DFT (r2SCAN) run on yttrium magnesium germanide (Y2MgGe2) (space group P4/mbm) finished: specific surface energy of the easiest face in its most favourable termination = 1.23 J m-2, Φ (lowest-energy face, lowest-energy termination) = 3.85 eV
hybrid DFT (HSE06) run on sodium niobium oxide (NaNbO2) (space group R3m), temperature: 300 finished: maximum directional lattice thermal conductivity κ_lat at T = 300 K (BTE with HSE06 force constants) = 38.40 W m-1 K-1, mean lattice contribution to the thermal conductivity at 300 K with all elements monoisotopic (Boltzmann equation, HSE06) = 28.26 W m-1 K-1, 4-phonon scattering normalised by total scattering for heat-transporting modes at 300 K (phonon Boltzmann equation, HSE06 hybrid DFT) = 8.8 %, phonon mean free path at 50% cumulative lattice thermal conductivity at 300 K (BTE, HSE06) = 35.7 nm, phonon thermal conductivity along a at 300 K from the BTE with HSE06 force constants = 38.40 W m-1 K-1, b-axis lattice thermal conductivity at 300 K (HSE06, phonon BTE) = 38.40 W m-1 K-1
r²SCAN+rVV10 run on IrTe6I3 (space group R-3c) finished: Te-site V_zz = 51.5 ×10²¹ V/m², (V_xx − V_yy)/V_zz at the Te site = 0.59, I-site V_zz = -37.3 ×10²¹ V/m², (V_xx − V_yy)/V_zz at the I site = 0.22, magnitude of C_Q(I) = 621 MHz, highest nuclear quadrupole resonance frequency of iodine = 184 MHz
DFT (r2SCAN) run on Fe2VAl intermetallic (space group P4/mmm) finished: K_0 = 191 GPa
r²SCAN+rVV10 with HSE06 band edges run on copper zinc aluminum telluride (CuZn2AlTe4) (space group I-42m), magnesium at the aluminum position (Mg_Al), at the chemical potential limit most favorable to the defect finished: defect formation energy at mid-gap = -0.14 eV
r²SCAN+rVV10 run on potassium cobalt sulfide (K6CoS4) (space group P63mc) finished: mean net atomic charge of K from Bader analysis = 0.78 e, mean net atomic charge of Co from Bader analysis = 0.88 e, mean net atomic charge of S from Bader analysis = -1.39 e
r²SCAN+rVV10 run on vacancy-ordered double perovskite PtRb2Br6 (space group Fm-3m) finished: cell volume per atom = 30.8 Å^3/atom
DFT (r2SCAN) run on perovskite RhLaO3 finished: clamped-ion permittivity ε_∞ computed with the r2SCAN functional = 9.73
r²SCAN+U run on Rb2MnF6 (space group Fm-3m) finished: effective valence band density of states (300 K) = 5.2e+21 cm⁻³, separation of the two highest valence bands in the VBM spin channel = 0.00 eV, splitting between the highest spin-up and highest spin-down valence states = 0.26 eV
hybrid DFT (HSE06) run on α-quartz SiO2 (space group P3221), Al on Si's site next to S on O's site (remark: Al_Si–S_O(+3) may not be converged) finished: transition level ε(2+/3+) measured from the VBM = 0.46 eV, transition level ε(2+/3+) measured down from the CBM = 7.32 eV
DFT (r2SCAN) run on cesium indium gallium fluoride (Cs2InGaF6) (space group P1) finished: theoretical E_g^dir = 4.58 eV
r²SCAN+U run on barium tungsten oxide (Ba2W3O10) (space group C2/m), (001)-oriented surface, outermost layer WO2, subsurface 2 O, from the bulk band edges finished: surface IP = 6.06 eV
r²SCAN-L run on NbRuRhAl intermetallic (space group I-4m2) finished: cell volume per atom = 14.9 Å^3/atom
BEEF-vdW run on W5Co intermetallic (space group Cmmm), under uniaxial strain of -2.25% in the [100] direction finished: theoretical band-gap energy = 0.00 eV
r²SCAN+rVV10 and r²SCAN run on barium lanthanum indium selenide (Ba2LaInSe5) (space group Cmc21) finished: single-crystal elastic constant C44 = 18.5 GPa, single-crystal elastic constant C55 = 33.2 GPa, single-crystal elastic constant C66 = 23.7 GPa
DFT (r2SCAN) run on ScPt4Zn3 intermetallic (space group I4/mmm) (remark: metallic, and in good metals electrons carry most of the heat) finished: Pugh's ductility index (B/G) = 2.53, longitudinal elastic wave velocity (v_l) = 4.46 km s⁻¹, transverse sound velocity = 2.27 km s⁻¹, Debye sound velocity v_D = 2.54 km s⁻¹, Θ_D = 308 K, κ_min = 0.83 W m-1 K-1
DFT (r2SCAN) run on ordered Cd0.8Zn0.2Se (space group R3m) finished: ordinary index of refraction n_o (E ⊥ c) = 2.557, refractive index n_c (E ∥ c) = 2.565
r²SCAN+rVV10 run on C12H12FeO6 (space group P21/c) finished: single-crystal elastic constant C11 = 134 GPa, single-crystal elastic constant C12 = 36.5 GPa, single-crystal elastic constant C13 = 37.8 GPa, single-crystal elastic constant C22 = 39.1 GPa, single-crystal elastic constant C23 = 25.6 GPa, single-crystal elastic constant C33 = 39.2 GPa
r²SCAN+SOC run on cesium rubidium sodium arsenide (CsRb2Na3As2) (space group R-3m) finished: cell volume per atom = 38.2 Å^3/atom
DFT (r2SCAN) run on Th2Mn2Co15 intermetallic (space group R-3m) finished: K_0 = 156 GPa
r²SCAN+U run on CaTiV(PO4)3 (space group R3c) finished: shear modulus = 60 GPa, E-modulus = 156 GPa
DFT (r2SCAN) run on CaFeZnP (space group P4/nmm) finished: mean-field transition temperature T_MF = 641 K, Curie–Weiss θ = -659 K, total magnon bandwidth W_mag = 408 meV, maximum spin-wave velocity = 92 km s⁻¹
r²SCAN with HSE06 band edges run on CuInHfS4 (space group Imma), Mg on Cu's site, in the growth that favours it most (remark: further charges may be stable) finished: defect formation energy at mid-gap = -0.36 eV
DFT (r2SCAN) run on Pd6Ag5Zn intermetallic (space group Cmmm) finished: Zn-site V_zz = -1.29 ×10²¹ V/m², (V_xx − V_yy)/V_zz at the Zn site = 0.24, magnitude of C_Q(Zn) = 3.82 MHz, highest nuclear quadrupole resonance frequency of zinc = 1.13 MHz
DFT (r2SCAN) run on Li4B9S9 (space group P-1) finished: average electron effective mass = 2.40 m0
DFT (r2SCAN) run on GaInZnSe2S2 (space group C2), temperature: 300 K finished: lattice thermal conductivity κ_L in the a direction = 6.8 W m-1 K-1, LTC along the b-axis = 9.3 W m-1 K-1, LTC along the c-axis = 7.1 W m-1 K-1
DFT (r2SCAN) run on yttrium nickel boride (YNiB4) (space group Cmmm) finished: ρλ along the worst axis = 21.5 ×10⁻¹⁶ Ω m²
DFT (r2SCAN) run on chromium uranium nitride (CrU2N3) (space group Immm) finished: unsigned on-site spin magnetic moment (Cr, w/ SOC) = 1.89 μ_B, unsigned on-site spin magnetic moment (U, w/ SOC) = 1.24 μ_B
DFT (r2SCAN) run on Ca6Ge2O (space group Fm-3m) finished: minimum optical phonon frequency ω_min at the Γ point (imaginary modes negative) = -71.66 1/cm
r²SCAN+rVV10 run on barium silver phosphide (BaAg2P4) (space group Fddd) finished: shear modulus = 30 GPa, E-modulus = 79 GPa
a search for surface states (r²SCAN+rVV10) run on Al2Be3ZnAg2Te8 (space group P-4) (remark: may differ on a face or cut of like energy) finished: theoretical energy range of the band gap covered by surface states = 0.36 eV, theoretical intrusion of filled surface bands into the bulk gap = 0.07 eV, theoretical in-gap extent of unoccupied surface states below the bulk CBM = 0.29 eV
r²SCAN+rVV10 run on NbCs2Br4F2 (space group C2/m) finished: closest Nb–F contact distance = 1.91 Å, closest Nb–Br contact distance = 2.61 Å, closest Cs–F contact distance = 3.25 Å